{"compound": "orthorhombic AlRu3", "space_group": "Immm", "method": "GGA-PBEsol", "formation energy [eV/atom]": -0.12}
{"compound": "Mg2CoMn3O8", "space_group": "C2/m", "method": "r2SCAN meta-GGA", "formation energy [eV/atom]": -2.19}
{"compound": "Sr2FeRuO6", "space_group": "C2/m", "method": "r2SCAN meta-GGA", "formation energy [eV/atom]": -2.17}
{"compound": "skippenite (Bi2Se2Te)", "system": "atomically thin sheet, 1 layer", "method": "r2SCAN+rVV10", "remark": "doubtful: it includes the strain energy of another functional's geometry", "formation energy [eV/atom]": -0.30}
{"compound": "Rb6TiVO7", "space_group": "Pc", "method": "PBE+U", "formation energy [eV/atom]": -2.30}
{"compound": "tetragonal ZnSr2P2", "space_group": "I4/mmm", "method": "GGA-PBEsol", "formation energy [eV/atom]": -0.84}
{"compound": "NbRe2", "space_group": "P-3m1", "method": "r2SCAN meta-GGA", "formation energy [eV/atom]": -0.07}
{"compound": "zinc-blende HgSe", "space_group": "F-43m", "method": "PET-OMAD-S (machine-learned potential)", "formation energy [eV/atom]": -0.20, "measured": "formation enthalpy = -58.6 kJ/mol (sphalerite)"}